SrCaZn<sub>2</sub>Cl<sub>8</sub> in I-4 was studied in HSEsol (remark: doubtful: it includes the strain energy of another functional's geometry), where its ΔH<sub>mix</sub> relative to SrZnCl<sub>4</sub> (I41/a) and CaZnCl<sub>4</sub> (I41/a) equals 2.784 meV/atom.